| Crystal | Space group | Method | Result | measured |
|---|---|---|---|---|
| alpha-ZrCr2 | - | DFT-LDA | G (polycrystalline average) 52.7 GPa; isotropic Young's modulus 146 GPa; isotropic Poisson ratio ν 0.382; single-crystal elastic constant C11 272 GPa; single-crystal elastic constant C12 172 GPa; single-crystal elastic constant C13 172 GPa | - |
| Mg7Si4O14(OH)2 | C2, No. 5 | LAK | G (polycrystalline average) 99.1 GPa; isotropic Young's modulus 243 GPa; isotropic Poisson ratio ν 0.228 | - |
| 211 MAX phase Ta2AlC | - | RPBE | G (polycrystalline average) 120 GPa; isotropic Young's modulus 297 GPa; isotropic Poisson ratio ν 0.236; single-crystal elastic constant C11 330 GPa; single-crystal elastic constant C12 112 GPa; single-crystal elastic constant C13 122 GPa | shear modulus = 121 GPa (211 MAX phase), Young's modulus = 292 GPa (211 MAX phase), Poisson's ratio = 0.2 (211 MAX phase) |
| alpha-BeH2 | Ibam, No. 72 | LAK | G (polycrystalline average) 24.6 GPa; isotropic Young's modulus 56.0 GPa; isotropic Poisson ratio ν 0.137; single-crystal elastic constant C11 47.0 GPa; single-crystal elastic constant C12 2.5 GPa; single-crystal elastic constant C13 3.4 GPa | - |
| LiGaO2 | Pna21 | vdW-DF3-opt2 | G (polycrystalline average) 47.3 GPa; isotropic Young's modulus 121 GPa; isotropic Poisson ratio ν 0.279; single-crystal elastic constant C11 171 GPa; single-crystal elastic constant C12 70.5 GPa; single-crystal elastic constant C13 53.7 GPa | - |